HfSe3 (No. 63) was studied in HSE06+D3, where its cell volume V (16 atoms) equals 384.7 Å³.
Within PBEsol, layered LiTiO2 (R-3m) is found to have a unit cell volume (hexagonal axes, 12 atoms) of 106.1 Å³.
CsGeI3 (R3m) was studied in PET-OMAD-S (machine-learned potential), where its cell volume (hexagonal axes, 15 atoms) equals 609.6 Å³.
Within PBEsol, NaMnO2 (No. 2) is found to have a conventional cell volume of 42.75 Å³ and a number of formula units Z of 1.
Within r2SCAN, AgFeAsO4 (No. 82) is found to have a volume of the conventional unit cell of 200.6 Å³, a number of formula units Z of 2 and a volume per atom of 14.33 Å³.
SrIrFeB2 (No. 119) was studied in PBEsol, where its unit-cell volume (Z = 2) equals 150.3 Å³ and its volume per atom equals 15.03 Å³.
Pb2Zn3HgTe6 (No. 12) was studied in PET-OMAD-S (machine-learned potential), where its cell volume V (24 atoms) equals 638.9 Å³.
In3SbS2 (No. 69) was studied in r2SCAN, where its volume of the conventional unit cell equals 589.8 Å³ and its number of atoms in the cell equals 24.